Computed values

SCAN predicts that orthorhombic CaB₂O₄ (space group Cccm, no. 66) (remark: doubtful: it includes the strain energy of another functional's geometry) has an E_f of -2.9 eV per atom. As measured, CaB2O4 (orthorhombic, Pbcn) has a formation enthalpy of -3.007 eV/atom. DFT (r2SCAN) gives monoclinic Ho₂Si₂O₇ (space group P2₁/c, no. 14) an E_f of -3.5 eV per atom. r2SCAN+U+rVV10 gives tetragonal TlMnBrCl₂ (space group P4/mmm, no. 123) an E_f of -1.3 eV per atom. DFT (r2SCAN) gives tetragonal Ba-La-Au compound Ba₃LaAu₄ (space group P4/mmm, no. 123) an E_f of -0.8 eV per atom. DFT (r2SCAN) gives trigonal Mn-Co-Ni compound Mn₂CoNi₉ (space group P3̄m1, no. 164) an E_f of -0.1 eV per atom. DFT (r2SCAN) predicts that CaCl2-type RuO2 (space group Pnnm) has an E_f of -1.2 eV per atom. As measured, RuO2 (P42/mnm) has a formation enthalpy of -72.8 kcal/mol (298 K). r2SCAN+rVV10 predicts that La3Y2Bi3 (space group P63/mcm) has an E_f of -0.9 eV per atom. DFT (r2SCAN) predicts that orthorhombic Y₂(CN₂)NCl (space group Cmmm, no. 65) has an E_f of -1.6 eV per atom. r2SCAN+rVV10 predicts that triclinic KH₂ICl₈ (space group P1̄, no. 2) has an E_f of -0.7 eV per atom. r2SCAN+D3(BJ) gives hexagonal RbZnAs (rubidium zinc arsenide) (space group P6₃/mmc, no. 194) an E_f of -0.6 eV per atom. r2SCAN+rVV10 predicts that monoclinic C₁₆H₆O₈Zn₂ (space group C2/c, no. 15) has an E_f of -0.5 eV per atom. DFT (r2SCAN) predicts that BaSnO2 (space group P21/c) has an E_f of -2.2 eV per atom. MACE-MPA-0 (machine-learned potential) gives In5NAs2Sb2 (space group R3m) an E_f of 0.0 eV per atom. PET-OMAD-S (machine-learned potential) gives rhombohedral Au-Cd-Ga compound AuCd₂Ga (space group R3m, no. 160) an E_f of 0.0 eV per atom. r2SCAN+rVV10 gives CsKNaI3 (space group P21/m) an E_f of -1.6 eV per atom. optB88-vdW predicts that orthorhombic W₂Nb₂CN₃ (space group Amm2, no. 38) (remark: doubtful: it includes the strain energy of another functional's geometry) has an E_f of -0.8 eV per atom.